First-principles data

With SevenNet-0 (machine-learned potential), we obtain for NbNBr (Pmn2_1) a cell volume V of 149.4 Å³ and a number of atoms in the cell of 6.